| formula | space group | case | method | average first-shell bond length around the Mo site [Å] |
|---|---|---|---|---|
| trigonal Mo5S2Se6Te2 | P3m1 | fixed Hf5S2Se6Te2 cell | rVV10 | 2.633 |